DFT results

With revTPSS, we obtain for ScNiNS (P4/mmm) a V/N of 13 A^3/atom.
Calculations on Ba3Ni2Zn4 (C2/m, monoclinic) with r²SCAN yield an elastic constant C11 of 45.1 GPa, an elastic constant C12 of 23.8 GPa, an elastic constant C13 of 31.1 GPa, an elastic constant C22 of 55.4 GPa, an elastic constant C23 of 32.2 GPa and an elastic constant C33 of 57.7 GPa.
With PBEsol+U, we obtain for Ti3RuO8 (Immm, orthorhombic) (remark: has imaginary modes; without LO-TO splitting) a highest-frequency Γ mode without LO–TO splitting of 786 cm-1.
Calculations on P21/m ZrSe3(001) on P212121 BaSiO3(001) with r2SCAN+rVV10 yield an ideal work of separation of 0.309 J/m2, a shortest interatomic distance across the interface of 2.99 Å and an interface dipole (ID) of 0.380 eV.
Calculations on the Bi_Se defect in Mo2S2SeTe (P3m1, trigonal) (1-in-4 replacement) with r2SCAN+D3(BJ) yield an a of 3.316 Å, an average distance from the dopant site to its 3 nearest neighbors of 2.844 Å and a ΔV_atom/V_atom of 1.197 %.
Calculations on Al2CS (I-42d, tetragonal) with r²SCAN yield a largest electro-optic tensor element rij of 0.85 pm/V, a largest product of the cubed refractive index and the Pockels coefficient of 12.5 pm/V and a maximum electro-optic figure of merit n³r/ε (ε along the field) of 1.30 pm/V.
With r2SCAN+U, we obtain for GdTi2O5 (Pbam) an occupation n_2p per O atom of 4.9 and a DOS-weighted average of E − E_VBM over occupied O 2p states of -5.26 eV.
With GGA-PBEsol, we obtain for Fe2Si (P-3m1) (+0.5% biaxial strain in the (0001) plane) a magnetization M of 0.7 μB/atom.
With r²SCAN, we obtain for the Mössbauer hyperfine parameters of 155Gd in GdNiGe (Pnma, orthorhombic) an isomer shift δ at the Gd site referred to a source embedded in SmPd3 of 0.40 mm/s, an e²qQ for Gd of 2.04 mm/s, a gadolinium electric field gradient (Vzz) of 4.64 ×10²¹ V/m² and an EFG asymmetry parameter η at the Gd site of 0.32.
Calculations on IrGaGe2 (Cmcm, orthorhombic) with OFR2 yield a near-Fermi-level density of states (DOS, window half-width ≈ 0.2 eV) of 0.203 states/eV per atom.
Calculations on barium titanium selenide (BaTiSe3) (Cmc2_1, orthorhombic) with r2SCAN+rVV10 yield a real part of the relative permittivity at 633 nm of 8.7 and an imaginary part of the relative permittivity at 633 nm of 9.3.
Calculations on TiTaMo (C2/m, monoclinic) with r²SCAN yield a small-sphere absorption in water over the 400–700 nm range of 11 μm²/μm³ and a small-sphere absorption in water over the 700–1350 nm range of 4.2 μm²/μm³.
Calculations on Ge5MoRh4 (P4/mmm, tetragonal) with r²SCAN yield an E_f of -0.2 eV per atom.
Calculations on the KAg2VO4 (100) surface (I-42m, tetragonal) (d_slab = 14.5 Å) with LDA yield a valence band maximum below the vacuum level of 5.7 eV.
Calculations on a hexagonal SrAg5(0001) contact on tetragonal Cu2CdGeSe4(103) with r2SCAN+rVV10 with HSE06 band edges (remark: this method failed a lab check: a barrier's change between two metals on one substrate) yield an n-type Schottky barrier of 0.24 eV and a p-type Schottky barrier of 0.58 eV.
Calculations on Al3N2As (Cmc2_1, orthorhombic) with MACE-MPA-0 (machine-learned potential) yield a Hill shear modulus of 57.77 GPa, a VRH-averaged elastic modulus E of 153.0 GPa, a highest Gamma-point phonon wavenumber of the calculated cell of 634.5 cm-1, a ν (Hill average) of 0.325, a longitudinal wave velocity of the polycrystalline aggregate of 7.753 km s⁻¹ and a speed of sound (shear waves, polycrystal) of 3.951 km s⁻¹.